Calculations on orthorhombic AlGaN₂(100) [wurtzite (11-20)]/rhombohedral BaSnF₆(101̄0) with r²SCAN+rVV10 with HSE06 band edges yield a valence offset (film less substrate) of 5.81 eV and a conduction offset (film less substrate) of 2.45 eV.

With r2SCAN, we obtain for Ni₂Pt₃Au in P4/mmm, no. 123 a field gradient Vzz (Ni) of 2.91 ×10²¹ V/m², a field gradient's asymmetry (Ni) of 0.00, a quadrupole coupling size (Ni) of 11.4 MHz and a highest NQR line (Ni) of 5.70 MHz.

With r²SCAN+U, we obtain for MnGaAlO₄ in Cmcm, no. 63 a mean phonon frequency (Mn) of 189 cm-1, a mean phonon frequency (Ga) of 243 cm-1, a mean phonon frequency (Al) of 464 cm-1 and a mean phonon frequency (O) of 470 cm-1.

Calculations on the neutral point defect Vac_{S} in thiospinel nickel cobalt sulfide (S-rich chemical potentials) with r2SCAN yield a unrelaxed formation energy of 3.07 eV and a change of net moment of 0.0 μB.